## SrHgGe (P63mc)
DFT-PBE results
magnetic moment per formula unit: 0.00 μB

## Na2Si3O7 (C2/c)
DFT-r2SCAN results
magnetic moment per formula unit: 0.00 μB